Simulation summary

Within r2SCAN+rVV10, InBe₂RbCl₆ (C2/c, monoclinic) is found to have a cell volume (40 atoms) of 1108 Å³.
Within MACE-MPA-0 (machine-learned potential), YCa₂Se₃ (C2/m, monoclinic) is found to have a cell volume of 304.7 Å³, a number of atoms in the cell of 12 and a volume per atom of 25.39 Å³.
zinc-blende GaP (F4̄3m, cubic) was studied in CHGNet 0.3.0 (machine-learned potential), where its cell volume equals 166.6 Å³ and its number of atoms in the cell equals 8.
3C-SiC (F-43m) was studied in DFT-r2SCAN, where its cell volume equals 82.67 Å³, its number of atoms in the cell equals 8 and its volume per atom equals 10.33 Å³.
Within DFT-r2SCAN, Zn₂SrRb₂O₄ (C2/m, monoclinic) is found to have a cell volume of 314.1 Å³ and a number of formula units Z of 2.
Within r2SCAN+rVV10, AuPtLa (Ima2, orthorhombic) is found to have a cell volume of 270.1 Å³, a number of formula units Z of 4 and a volume per atom of 22.51 Å³.
Within PET-OMat-S+D3(BJ) (machine-learned potential), GaIn₂P₃ (Cmc2₁, orthorhombic) is found to have a cell volume (Z = 4) of 566.5 Å³.
SnO (P63mc) was studied in rVV10, where its cell volume equals 82.65 Å³ and its number of formula units Z equals 2.
Within DFT-r2SCAN, NbTaO₅ (Cm, monoclinic) is found to have a cell volume of 194.7 Å³, a number of formula units Z of 2 and a volume per atom of 13.91 Å³.
AlZr (P-3m1) was studied in PET-OMat-S (machine-learned potential), where its cell volume equals 81.45 Å³ and its number of atoms in the cell equals 4.
Within DFT-PBE, PbLa₂ (P6₃/mmc, hexagonal) is found to have a cell volume (Z = 2) of 200.0 Å³ and a volume per atom of 33.33 Å³.
Within vdW-DF-cx, α′-Ga₂S₃ (Cc, monoclinic) is found to have a cell volume (20 atoms) of 426.0 Å³.
Within MACE-MPA-0 (a learned potential that was trained on PBE), at its own relaxed structure and not DFT's, AlOCl (Pmmn) is found to have a cell volume (Z = 2) of 104.8 Å³.
Within DFT-PBEsol, L12 Zn₃Ti is found to have a cell volume of 57.50 Å³ and a number of formula units Z of 1.
Y4Ge3 (I-43d) was studied in DFT-r2SCAN, where its cell volume (28 atoms) equals 692.4 Å³.
C₂₀H₁₂Br₅I (P1̄, triclinic) was studied in r2SCAN+rVV10, where its cell volume (76 atoms) equals 1053 Å³ and its volume per atom equals 13.86 Å³.